rhombohedral Al2O3(01-12) on an orthorhombic NiSi(001) substrate by r2SCAN+rVV10 (remark: this method missed its lab check) -> total (electronic + ionic) out-of-plane dielectric constant of the film 9.90
Sn4Te2SeS (space group P2/m) by r2SCAN+rVV10 -> elastic stiffness constant C46 21.8 GPa
Sc2ZrZn9 (space group R-3m) by r²SCAN -> average QTAIM atomic volume of Sc 12.2 Å³, average QTAIM atomic volume of Zr 17.7 Å³, average QTAIM atomic volume of Zn 16.6 Å³
InGa3As4 (space group P-43m), As-on-Ga antisite (As_Ga) by r2SCAN+rVV10 with HSE06 band edges -> ZPL energy for hole capture by the 0 charge state 0.67 eV, Franck–Condon shift for hole capture at charge 0 0.10 eV, luminescence peak if a centre of charge 0 captures a hole radiatively 0.57 eV, emission bandwidth at 300 K for hole capture by a center of charge 0 0.17 eV